crystal & symmetry & case & experiment & functional & remark & net moment [μB/atom] \\
\hline
Sr$_{2}$CuGe$_{2}$O$_{7}$ & P-42$_{1}$m & - & - & r2SCAN & - & 0.0 \\
ScMn$_{2}$Co$_{2}$Ni$_{2}$SnSb$_{2}$ & I-4m2 & - & - & r2SCAN & the magnetic order is undecided & 0.0 \\
CrMnPt$_{4}$Al$_{2}$ & P4mm & - & - & MS0 & - & 0.0 \\
VCrPt$_{6}$ & P4/mmm & - & - & BEEF-vdW & - & 0.5 \\
Zr$_{3}$GeO$_{8}$ & I-42m & - & - & HSE06 & - & 0.0 \\
monoclinic InVO$_{4}$ & C2/m & - & - & r2SCAN & - & 0.0 \\
PaSiBr & R-3m & - & - & r2SCAN+rVV10 & - & 0.4 \\
Hf4MnPd15 & P4/mmm & - & - & r2SCAN & - & 0.2 \\
TlAm$_{2}$Cl$_{6}$ & P-31m & - & - & r2SCAN+rVV10 & - & 1.4 \\
YCu$_{4}$Si$_{2}$ & P4$_{2}$/mnm & - & - & r2SCAN & - & 0.0 \\
WCl$_{4}$ & C2/m & - & - & r2SCAN & - & 0.0 \\
NaCr3Se3 & P63/m & - & - & r2SCAN & - & 0.0 \\
ThPtGe & F-43m & - & - & r2SCAN & - & 0.0 \\
B$_{5}$CN$_{4}$ & I-4 & - & - & r2SCAN & - & 0.0 \\
tetragonal AuMn7N2 & P4/mmm & - & - & r2SCAN & - & 1.7 \\
MnGa$_{2}$Se$_{4}$ & I-4 & -3.6% biaxial strain parallel to (001), zero out-of-plane strain & - & LDA & - & 0.7 \\
Fe$_{2}$Co & P-3m1 & - & - & HSE06 & - & 2.5 \\
Ca$_{6}$Mg$_{16}$Zn$_{7}$ & Fm-3m & - & - & r2SCAN & - & 0.0 \\
SrBi2O4 & C2/m & - & - & r2SCAN+U & - & 0.0 \\
Sr$_{2}$MnO$_{3}$Cl(100) slab & P4/nmm & film thickness 7.7 Å & - & HISS & - & 0.6 \\
BaFeRhAs2 & I-4m2 & (100) surface, 6.0 Å film & - & mTASK & - & 0.5 \\
Ru$_{2}$HfVN$_{4}$ & R3m & - & - & r2SCAN & - & 0.1 \\
C$_{12}$H$_{14}$MnN$_{4}$O$_{14}$ & P-1 & at p = 1 GPa & - & LDA+U & - & 0.1 \\
tetragonal H5K2Mn & P4/mmm & - & - & mBEEF & not the ground state & 0.0 \\
UCoGe & P6$_{3}$/mmc & - & UCoGe (Pnma): saturation moment per atom 0.017 μB (approximate value) & r2SCAN & - & 0.3 \\
Ac$_{3}$I$_{2}$O$_{10}$ & I4/mmm & - & - & r2SCAN & - & 0.1 \\
δ-AlO(OH) & Pmn2$_{1}$ & - & - & r2SCAN & - & 0.0 \\
V$_{2}$Fe$_{3}$Ni$_{3}$ & Pmmm & - & - & PBEsol & doubtful & 0.4 \\
W$_{2}$CuAl$_{5}$ & P4/mmm & - & - & r2SCAN & - & 0.0 \\
PdNi$_{4}$Cu$_{4}$ & I4/mmm & - & - & r2SCAN+rVV10 & - & 0.2 \\
Li4AgU3S8 & R-3m & - & - & r2SCAN & - & 0.4 \\
Mn5Si3-type Ti$_{5}$Si$_{3}$ & - & - & - & r2SCAN+rVV10 & - & 0.0 \\